crystal; space group; theory; remark; net moment [μB per formula unit]
BaI₆KLa; Fdd2; r2SCAN meta-GGA; -; 0.00
CaMn2Ge2H; P4/mmm; r2SCAN meta-GGA; -; 0.00
NiPd₂Pt₂; Cm; DFT (PBEsol); another spin order may be lower; 1.77
BrReSb; P6̄m2; HSEsol; another spin order may be lower; 1.47
C14 Laves phase CaCd₂; -; r2SCAN meta-GGA; -; 0.00
O₈TaV₂W; Cmm2; DFT (PBE); not the ground state; 2.89
Co₅Fe₂NiPd₄; Cm; r2SCAN meta-GGA; another spin order may be lower; 17.66
Rh₇Ti; Fm3̄m; DFT (PBEsol); -; 0.00
ilmenite nickel titanium oxide; -; HSEsol; in its own antiferromagnetic order; 0.00
Al₃GaGe₄Mn₄; I4mm; HSE06 hybrid DFT; another spin order may be lower; 14.68
Fe₂La₃N₆; I4/mmm; r2SCAN meta-GGA; -; 0.00
Mo₃Se₃Tl; P6₃/m; r²SCAN+rVV10; -; 0.00